{"formula": "WBi3", "sg": "R-3m", "xc": "r2SCAN+rVV10", "total spin moment [μB per formula unit]": 0.00}
{"formula": "TiNbF6", "sg": "Fm-3m", "xc": "WC", "remark": "another spin order may be lower", "net moment [μB/formula unit]": 3.00}
{"formula": "Pb3Mn5S8", "sg": "P3m1", "xc": "PBEsol", "remark": "not the ground state", "magnetic moment per formula unit [μB]": 23.95}
{"formula": "LiTaIrAl", "sg": "F-43m", "xc": "r²SCAN", "magnetic moment [μB/formula unit]": 0.00}
{"formula": "tantalum monoxide (TaO)", "sg": "Pm-3m", "xc": "PBEsol", "magnetic moment per formula unit [μB]": 0.00}
{"formula": "CoTi2WN5", "sg": "Cm", "xc": "r²SCAN", "total spin moment per formula unit [μB]": 0.00}
{"formula": "Rh2Ge", "sg": "Pnma", "xc": "r²SCAN", "net magnetic moment per formula unit [μB]": 0.00}
{"formula": "FePdPtNi", "sg": "Pmmm", "xc": "revPBE", "total spin moment [μB per formula unit]": 4.69}
{"formula": "Cs3NaW2O8", "sg": "P-4", "xc": "r²SCAN", "total spin moment [μB/formula unit]": 0.00}
{"formula": "hexagonal antiperovskite Ba3SbN", "xc": "r2SCAN+rVV10", "magnetic moment [μB/formula unit]": 0.00}
{"formula": "Cs2KMoBr6", "sg": "Fm-3m", "xc": "LDA", "remark": "other calculations of this phase find no net moment", "magnetic moment [μB/formula unit]": 3.0}
{"formula": "Sr3Mn4O12", "sg": "P-3m1", "xc": "r2SCAN+U", "total spin moment [μB/formula unit]": 2.00}
{"formula": "In2ThO4", "sg": "P4/mmm", "xc": "r²SCAN", "total spin moment [μB/formula unit]": 0.00}
{"formula": "natrochalcite-type RbH3Cu2S2O10", "xc": "B3PW91", "remark": "not the ground state", "total magnetic moment per formula unit [μB]": 2.00}
{"formula": "PdIrF8", "sg": "Imm2", "xc": "PBE", "magnetic moment per formula unit [μB]": 0.00}
{"formula": "Ni2CrO5", "sg": "Cmcm", "xc": "PBE+U", "remark": "another spin order may be lower", "total magnetic moment [μB per formula unit]": 4.0}
{"formula": "SrCaFe2O6", "sg": "Fm-3m", "xc": "r2SCAN+U", "net magnetic moment per formula unit [μB]": 8.0}
{"formula": "BaMgAu", "sg": "Pnma", "xc": "PBE", "total magnetic moment [μB/formula unit]": 0.00}
{"formula": "Y3RuI3", "sg": "P2_1/m", "xc": "r2SCAN+rVV10", "net moment per formula unit [μB]": 0.00}
{"formula": "UIr2Si2", "sg": "P4/nmm", "xc": "PBEsol", "remark": "not the ground state", "magnetic moment [μB per formula unit]": 1.04}
{"formula": "arsenic triselenide (As2Se3)", "sg": "C2", "xc": "r2SCAN+rVV10", "net moment per formula unit [μB]": 0.00}
{"formula": "Be2Al2O5", "sg": "C2/m", "xc": "r2SCAN0", "magnetic moment [μB per formula unit]": 0.00}
{"formula": "CaPbZr2O6", "sg": "P1", "xc": "r2SCANh", "magnetic moment per formula unit [μB]": 0.00}
{"formula": "BaPd2Ga2", "sg": "Fddd", "xc": "PBEsol", "magnetic moment [μB/formula unit]": 0.00}
{"formula": "SmAuGe", "sg": "P63mc", "xc": "PBE", "remark": "4f moments left out", "magnetic moment [μB/formula unit]": 0.00}
{"formula": "CuSc2Te2F4", "sg": "C2/m", "xc": "r2SCAN+rVV10", "magnetic moment per formula unit [μB]": 0.00}
{"formula": "Ag2CrGaF8", "sg": "Cmmm", "xc": "PBEsol", "net moment per formula unit [μB]": 3.0}
{"formula": "Y3Ni6N", "sg": "P2_1/m", "xc": "r²SCAN", "remark": "the magnetic order is undecided", "magnetic moment [μB/formula unit]": 0.22}
{"formula": "BaOs2P2", "sg": "I4/mmm", "xc": "r2SCAN+rVV10", "magnetic moment per formula unit [μB]": 0.00}
{"formula": "NaSr23MnW7N32", "sg": "Cm", "xc": "r2SCANh", "magnetic moment per formula unit [μB]": 0.00}
{"formula": "U4Co4GaAl", "sg": "P4/m", "xc": "r²SCAN", "magnetic moment [μB per formula unit]": 6.21}
{"formula": "Ca2FeBiO6", "sg": "C2/m", "xc": "HSE06", "remark": "not the ground state", "net moment [μB per formula unit]": 5.0}